| compound | symmetry | theory | elastic constant C15 [GPa] |
|---|---|---|---|
| Pt4Ga3Al | R3 | DFT-r2SCAN | -0.6 |